Simulation summary

r²SCAN+rVV10 gives C10H10Br2Cl4CuN2 (space group #2) a n(N 2p) per atom summed over filled states of 3.2, an occupied N 2p band centre relative to the VBM of -7.14 eV, a n(H 1s) per atom summed over filled states of 0.6, an occupied H 1s band centre relative to the VBM of -6.54 eV, a n(Cu 3d) per atom summed over filled states of 9.3 and an occupied Cu 3d band centre relative to the VBM of -1.88 eV.
DFT (r2SCAN) gives Ba6GaN (space group #148) a n(Ba 5p) per atom summed over filled states of 6.0, an EF-referenced center of mass of the occupied Ba 5p partial DOS of -14.38 eV, a n(Ga 4s) per atom summed over filled states of 1.8, an EF-referenced center of mass of the occupied Ga 4s partial DOS of -5.49 eV, a n(Ga 4p) per atom summed over filled states of 3.1 and an EF-referenced center of mass of the occupied Ga 4p partial DOS of -0.69 eV.
r²SCAN shifted to the HSE06 gap + spin-orbit coupling gives WMoTe4 (space group #187) a n∞ of 3.85, a clamped-ion dielectric permittivity ε(∞) of 14.8, a refractive index at 589 nm of 4.54, a long-wavelength Δn of 0.796, a birefringence value (Δn) at λ = 589 nm of 0.920 and a direct absorption onset at α = 1 μm⁻¹ of 1.18 eV.
r²SCAN+D3(BJ) predicts that C18H10F6 (space group #2) has a calculated band gap Eg of 1.47 eV.